DFT results

Q: What does phonons alone in r2SCAN, at 300 K give for Y2Rh3In (R-3m, rhombohedral) (spin-orbit: if heavy)?
A: The electron-phonon resistivity ρ_e-ph at T = 300 K is 39.75 micro-ohm cm and the electron mean free path λ at 300 K (r2SCAN, with any SOC correction) is 4.2 nm.

Task: estimate the SevenNet-l3i5 (machine-learned potential) result for HfBi2 (P4/nmm, tetragonal).
Answer: mean atomic volume 28.3 A^3/atom

Q: What does BEEF-vdW give for Pt2Au2Mg3Ag (R-3m, rhombohedral) (remark: doubtful: it includes the strain energy of another functional's geometry)?
A: The excess enthalpy over a mechanical mixture of R-3m PtAuAg2 and R-3m PtAuMg2 is -19.64 meV per atom.

Task: estimate the r²SCAN result for the (111) surface of Cu2MgSiSeS3 (Cm) (ending in S over Si, S and Cu, from the bulk band edges).
Answer: conduction band minimum below the vacuum level 3.54 eV

Task: estimate the r2SCAN+rVV10 shifted to the HSE06 gap result for WMo3Te4Se4 (P3m1, trigonal).
Answer: computed absorption onset energy minus bandgap 0.81 eV, optical absorption edge at 10 μm⁻¹ (direct transitions only) 1.62 eV, linear absorption coefficient (direct transitions, 589 nm) 23 per μm and photovoltaic efficiency limit of a 0.5 μm film from direct optical transitions 10.5 %

Q: What does evGW0@r2SCAN give for Mg3Hf2ZrIr3Al3 (Imm2, orthorhombic)?
A: The computed VBM–CBM gap is 1.56 eV.

Q: What does GGA-PBEsol give for InSH (P-6m2, hexagonal)?
A: The elastic stiffness coefficient c44 is -8.82 GPa.

Task: estimate the r²SCAN result for ZrNb3C4 (R-3m).
Answer: relative increase in electrical resistivity with temperature at 300 K 0.41 % per K, specific electrical resistance at 77 K 4.2 micro-ohm cm, 300 K resistivity of a 8 nm line along the most conductive of the three axes 49 micro-ohm cm, electronic mean free path λ at T = 300 K weighted by contribution to the current 3.4 nm, transport relaxation time τ_tr (Drude model, 300 K) 4.5 fs and electronic thermal conductivity LσT at 300 K (Wiedemann–Franz) 21 W/mK

Task: estimate the r²SCAN result for Na3Sc3PuS8 (R-3m, rhombohedral).
Answer: mean Bader charge on sodium atoms 0.87 e, mean Bader charge on scandium atoms 1.89 e, mean Bader charge on plutonium atoms 1.93 e and mean Bader charge on sulfur atoms -1.27 e

Q: What does r²SCAN give for Ti3V3Au2 (Pmm2, orthorhombic)?
A: The ρ × λ (worst axis) is 28.9 ×10⁻¹⁶ Ω m² and the transport spin polarization is -17 %.

Q: What does r2SCAN with HSE06 band edges give for an oxygen vacancy (V_O) in YOF (Pnma, orthorhombic)?
A: The spectral width of the emission at T = 300 K (h⁺ capture, initial q = +1) is 0.77 eV.

Task: estimate the r2SCAN+U result for CoV3O8 (Iba2).
Answer: hole effective mass along the c axis 4.3 m_0

Q: What does r2SCAN+D3(BJ) give for Zr4O4TeS3 (I4mm, tetragonal)?
A: The a-axis length is 4.944 Å, the length of lattice vector c is 16.38 Å, the crystallographic density D_x is 5.413 g cm⁻³ and the average nearest-neighbor distance ⟨d_NN⟩ is 2.377 Å.

Task: estimate the r²SCAN result for OsPd11Au4Sn16 (C2/m, monoclinic).
Answer: crystallographic density D_x 10.17 g cm⁻³, energy relative to the most stable decomposition products 36 meV per atom, cohesive energy 4.07 eV atom⁻¹ and DOS(E_F) 0.38 per eV per atom

Task: estimate the r²SCAN result for Li2Si3O7 (Pbcm, orthorhombic).
Answer: maximum polar LO phonon wavenumber 1265 cm-1

Task: estimate the GW (G₀W₀@r2SCAN) result for Ag2HgGeS3Te (Cm, monoclinic) (+3% biaxial strain in the (001) plane, other dimensions held) (remark: doubtful).
Answer: computed minimum direct band gap 0.662 eV

Q: What does r²SCAN give for Ca2Au3Ge (Pmm2, orthorhombic)?
A: The Drude plasma frequency is 4.94 eV, the rms electron group velocity at E_F is 7.85 ×10⁵ m/s, the figure of merit ρ_0λ is 16.6 ×10⁻¹⁶ Ω m², the minimum plasma energy ħω_p is 4.61 eV, the ħω_p (max) is 5.49 eV and the product of bulk resistivity and mean free path (ρ_0λ) along the optimal axis is 14.3 ×10⁻¹⁶ Ω m².

Q: What does r²SCAN give for CdGaON (Pca2_1, orthorhombic)?
A: The elastic tensor component C44 is 44.6 GPa, the elastic tensor component C55 is 55.3 GPa and the elastic tensor component C66 is 43.0 GPa.

Q: What does PET-OMat-S (machine-learned potential) give for Cr2TiTe4 (C2/m, monoclinic)?
A: The mean atomic volume is 24.9 A^3/atom.

Task: estimate the r²SCAN result for Nb2FePd9 (P4/mmm, tetragonal).
Answer: minimum niobium–palladium bond distance d_min 2.69 Å, shortest Pd–Pd bond length 2.75 Å and minimum iron–palladium bond distance d_min 2.77 Å

Q: What does r²SCAN give for germanium on the silicon site complexed with oxygen in an interstitial position (Ge_Si–O_i) in beta-Si3N4 (P6_3/m, hexagonal)?
A: The binding energy of the complex ((Ge_Si–O_i)⁰ formed from Ge_Si⁰ + O_i⁰, positive means attraction) is 0.01 eV.

Task: estimate the SOGGA result for C46H26Br6N8O12 (P-1, triclinic) (at 2 GPa) (remark: doubtful).
Answer: harmonic mean of the directional hole effective masses 3.343 m_0

Q: What does r²SCAN give for Zn2SnGeN4 (Pmn2_1, orthorhombic) (+0.75% biaxial strain in the (010) plane)?
A: The harmonic mean of the directional hole effective masses is 0.356 m_0, the E_strained − E_unstrained is 1.302 meV per atom and the average in-plane normal stress (+ tensile, − compressive) is 2.448 GPa.

Task: estimate the r²SCAN result for Gd2MoO6 (C2/c, monoclinic) (at 600 K).
Answer: κ_ph ∥ a 1.6 W/mK, lattice thermal conductivity along the b axis 1.5 W/mK and lattice thermal conductivity along [001] 1.9 W/mK